Computed values

1. Hg3GeS2F6 (space group P-3m1): r²SCAN+rVV10 valence-band hole effective mass within the ab plane 5.3 m₀, mh* (∥ c) 1.6 m₀
2. Cs₂Hg₂PbTe₄ (space group No. 12): r²SCAN+rVV10 b-axis hole effective mass 0.48 m₀, effective hole mass along a direction tilted 3° from the c axis 1.1 m₀, hole effective mass at 3° from the a* axis 9.6 m₀
3. Br₄CuLa (space group No. 15): r²SCAN+rVV10 mh at 3° to [100] 1.3 m₀, hole effective mass at 3° from the c* axis 2.6 m₀, b-axis hole effective mass 3.2 m₀
4. NaZnPO₄ (sodium zinc phosphate) (space group No. 82): r2SCAN valence-band hole effective mass within the ab plane 5.7 m₀, mh* (∥ c) 9.9 m₀
5. CsCeGeSe4 (space group P21): r²SCAN+rVV10 b-axis hole effective mass 34 m₀
6. KNa7Pb2O7 (space group P21/c): r2SCAN effective hole mass along a direction tilted 2° from the c axis 21 m₀, b-axis hole effective mass 30 m₀
7. As₃GeSi₂ (space group No. 12): r²SCAN+rVV10 hole effective mass along a 0.26 m₀, b-axis hole effective mass 0.75 m₀, effective hole mass along the ab-plane normal 14 m₀
8. La2GdAuO6 (space group P-1): r2SCAN hole effective mass along a direction 7° from [11̄0] 1.6 m₀, effective hole mass along a direction tilted 11° from the c axis 1.8 m₀, hole effective mass along a direction 22° from [110] 2.7 m₀
9. IrO₆Sr₄ (space group No. 167): r2SCAN valence-band hole effective mass within the ab plane 2.0 m₀, mh* (∥ c) 3.8 m₀
10. AgAuAl2Te4 (space group I-42m): r²SCAN+rVV10 valence-band hole effective mass within the ab plane 0.49 m₀, mh* (∥ c) 0.51 m₀
11. C₂₀H₁₄ClNO₂ (space group No. 2): r²SCAN+rVV10 mh at 2° to [100] 4.0 m₀, effective hole mass along a direction tilted 5° from the c axis 23 m₀
12. TlTbS2 (space group R-3m): r²SCAN+rVV10 valence-band hole effective mass within the ab plane 0.58 m₀, mh* (∥ c) 0.20 m₀
13. Ac₂BrH₂P (space group No. 164): r2SCAN valence-band hole effective mass within the ab plane 0.37 m₀
14. Br₆HgSn₂ (space group No. 12): r²SCAN+rVV10 hole effective mass at 18° from the a* axis 0.76 m₀, b-axis hole effective mass 0.92 m₀, effective hole mass along a direction tilted 18° from the c axis 2.7 m₀
15. Li4ZnMnO6 (space group C2): r²SCAN+U b-axis hole effective mass 1.4 m₀, mh at 4° to [100] 1.6 m₀, hole effective mass at 4° from the c* axis 15 m₀
16. AlF₉In₂ (space group No. 150): r2SCAN valence-band hole effective mass within the ab plane 4.3 m₀, mh* (∥ c) 4.9 m₀